First-principles data

compound; space group; system; theory; remark; substitution energy [eV]
CrMnTiV; P4mm, #99; Fe_Mn, 1 out of 8; PBEsol; -; -0.3
Ag₃Ga₈Y₃; C2/m, #12; La_Y (17-fold site), 1 out of 6; r²SCAN; -; 0.0
AuSbSe₃Sr; P2₁/m, #11; Y_Sr, 1 out of 4; r2SCAN+SOC; doubtful: it includes the strain energy of another functional's geometry; 0.1
ordered Mg₀.₃₇₅Cd₀.₁₂₅Zn₀.₅S; P3m1, #156; Li_Mg (site 1 of 3), 1 out of 9; PET-OMat-S (machine-learned potential); -; 1.2